Computed values

CaYMgNbO6 in P21; G0W0 from r2SCAN; calculated difference between the direct and fundamental G0W0 band gaps without excitonic effects: 0.05 eV
K2ZrO3 in Pnma; G0W0 from r2SCAN; calculated difference between the direct and fundamental G0W0 band gaps without excitonic effects: 0.01 eV